We ran r2SCAN+D3(BJ) on ordered In0.5Al0.5P (Ima2, No. 46) and found that its unit cell volume (32 atoms) is 726.5 Å³ and its volume per atom is 22.70 Å³.

When Bi2Te3-type In2Te3 (R-3m) is calculated with PBE+D3(BJ), the conventional cell volume (hexagonal axes, Z = 3) is 449.8 Å³.

We ran AM05 on type-I clathrate Ba4Au3Ge20 and found that its unit-cell volume (Z = 2) is 1257 Å³.

When Ti4CO (I4_1md, No. 109) is calculated with r²SCAN, the conventional cell volume is 302.4 Å³, the number of formula units Z is 4 and the volume per atom is 12.60 Å³.

When Fe5CoGa2 (Pn-3m, No. 224) is calculated with r²SCAN, the volume of the unit cell is 191.8 Å³ and the number of atoms in the cell is 16.

We ran r²SCAN on KCu4As2 (R-3m, No. 166) and found that its unit-cell volume (hexagonal axes, Z = 3) is 373.6 Å³.

When CoNiSi (F-43m, No. 216) is calculated with DFT-LDA, the cell volume (12 atoms) is 143.5 Å³.

When Al3BAs4 (R3m, No. 160) is calculated with SevenNet-l3i5 (machine-learned potential), the cell volume V (hexagonal axes) is 510.8 Å³, the number of formula units Z is 3 and the volume per atom is 21.28 Å³.

When Hg2BeTe3 (P3m1, No. 156) is calculated with GGA-PBEsol, the volume of the conventional unit cell is 181.8 Å³, the number of atoms in the cell is 6 and the volume per atom is 30.31 Å³.

When BaSrSnO4 (Cmcm, No. 63) is calculated with GGA-PBEsol, the cell volume V (Z = 4) is 434.9 Å³.

When PbZnTe2 (P3m1, No. 156) is calculated with GGA-PBEsol, the cell volume (Z = 2) is 281.2 Å³.

We ran LAK on GaAl3N3P (Amm2, No. 38) and found that its volume of the unit cell (Z = 2) is 207.4 Å³.